DFT results

Within r2SCAN, V5MoRu2 (space group I4/mmm) is found to have a hyperbolic bandwidth of 0.00 eV and a ⟨ε_2^inter⟩ (800–2500 nm) of 56.

tetragonal Li-Rh-Pd-Tl compound Li4RhPdTl2 (space group P-4m2, no. 115) was studied in r2SCAN, where its hyperbolic bandwidth equals 0.00 eV and its ⟨ε_2^inter⟩ (800–2500 nm) equals 33.

Within r2SCAN, tetragonal Ca-Ag-Zn-Ga compound Ca2Ag3ZnGa4 (space group P-4m2, no. 115) is found to have a hyperbolic bandwidth of 0.00 eV and a ⟨ε_2^inter⟩ (800–2500 nm) of 30.

orthorhombic lanthanum platinum germanide La2Pt8Ge (space group Amm2, no. 38) was studied in r2SCAN, where its hyperbolic bandwidth equals 0.00 eV and its ⟨ε_2^inter⟩ (800–2500 nm) equals 42.

Within r2SCAN, hexagonal scandium zinc carbide Sc3ZnC2 (space group P6_3/mmc, no. 194) is found to have a hyperbolic bandwidth of 0.23 eV and a ⟨ε_2^inter⟩ (800–2500 nm) of 20.

monoclinic Mg-Ag-Ga compound Mg2AgGa2 (space group C2/m, no. 12) was studied in r2SCAN, where its hyperbolic bandwidth equals 0.00 eV and its ⟨ε_2^inter⟩ (800–2500 nm) equals 35.

tetragonal Zr-Pd-Ga compound ZrPdGa5 (space group P4/mmm, no. 123) was studied in r2SCAN, where its hyperbolic bandwidth equals 0.00 eV and its ⟨ε_2^inter⟩ (800–2500 nm) equals 33.

hexagonal W-Co compound WCo3 (space group P-6m2, no. 187) was studied in r2SCAN, where its hyperbolic bandwidth equals 0.00 eV and its ⟨ε_2^inter⟩ (800–2500 nm) equals 64.